Simulation summary

Crystal & Symmetry & Theory & Result \\
\hline
CaAl$_2$As$_2$ & R$\bar{3}$m, #166 & HSE06 & theoretical smallest valence-to-conduction band separation at the same k-point 1.60 eV; theoretical band-gap energy (incl. SOC) 0.73 eV \\
RbCrSn$_2$Cl$_8$ & P$\bar{1}$, #2 & r²SCAN+U+rVV10 & theoretical smallest valence-to-conduction band separation at the same k-point 2.12 eV; theoretical band-gap energy (incl. SOC) 2.02 eV \\
RbGaAs & C2/m, #12 & HSE06 & theoretical smallest valence-to-conduction band separation at the same k-point 1.19 eV; theoretical band-gap energy (incl. SOC) 0.82 eV \\
Mg$_2$MnTe$_3$ & Cc, #9 & r²SCAN+rVV10 & theoretical smallest valence-to-conduction band separation at the same k-point 2.65 eV; theoretical band-gap energy (incl. SOC) 2.33 eV \\
Li2BaPH & Cmcm & HSE06 & theoretical smallest valence-to-conduction band separation at the same k-point 1.93 eV; theoretical band-gap energy (incl. SOC) 1.93 eV \\
Cs$_2$InTiI$_6$ & C2/m, #12 & r²SCAN+U+rVV10 & theoretical smallest valence-to-conduction band separation at the same k-point 1.12 eV; theoretical band-gap energy (incl. SOC) 1.06 eV \\
SrAgAsO$_4$ & Cmcm, #63 & HSE06 & theoretical smallest valence-to-conduction band separation at the same k-point 4.11 eV; theoretical band-gap energy (incl. SOC) 3.09 eV \\
C$_{28}$H$_{26}$N$_4$S$_4$ & P$\bar{1}$, #2 & HSE06 & theoretical smallest valence-to-conduction band separation at the same k-point 1.21 eV; theoretical band-gap energy (incl. SOC) 1.20 eV \\
Ca$_3$PbSe$_4$ & Pm$\bar{3}$m, #221 & HSE06 & theoretical smallest valence-to-conduction band separation at the same k-point 1.43 eV \\
Cs$_6$ICl$_5$ & C2/m, #12 & r²SCAN+rVV10 & theoretical smallest valence-to-conduction band separation at the same k-point 4.78 eV; theoretical band-gap energy (incl. SOC) 4.55 eV \\
KAuBr$_4$ & P2$_1$/c, #14 & HSE06 & theoretical smallest valence-to-conduction band separation at the same k-point 1.70 eV; theoretical band-gap energy (incl. SOC) 1.68 eV; theoretical spin-orbit-corrected direct band-gap energy 1.68 eV \\
GaAsO4 & Pna21 & HSE06 & theoretical smallest valence-to-conduction band separation at the same k-point 5.70 eV; theoretical band-gap energy (incl. SOC) 5.63 eV \\